Calculations on Pt$_2$IrCo$_2$Gd (No. 74) with MACE-MPA-0 (machine-learned potential) yield a formation energy of -0.40 eV/atom.
Calculations on Cr2Fe3Sn3 (Pmmm) with r²SCAN yield a density of electronic states g(E) within roughly 0.2 eV on either side of the Fermi level of 0.550 states/eV per atom, a spin polarization near E$_F$ of -4.01 % and a max. atomic spin moment m$_s$ of 2.809 μB.
With rVV10, we obtain for In$_4$Te$_2$SeS (No. 160) (+1.5% biaxial strain in the (0001) plane) a mean atomic volume of 33.3 Å³ per atom.
With r²SCAN, we obtain for the (112) SnAg$_3$ surface (No. 139) (SnAg3-terminated, with SnAg3 beneath) an electron work function of 4.48 eV.